Computed values

PBEsol run on Hf₂Sn (I4/mmm, #139) finished: lowest zone-center optical phonon frequency (negative if imaginary) = 145.8 1/cm, basal-plane ρ_e-ph at 300 K = 53.90 micro-ohm cm, ρ_c (phonon-limited, 300 K) = 25.42 micro-ohm cm, electron-phonon coupling parameter = 0.285, electronic mean free path ℓ at 300 K = 9.457 nm
r²SCAN run on Cr3Si-type V₃As finished: lowest zone-center optical phonon frequency (negative if imaginary) = 156.3 1/cm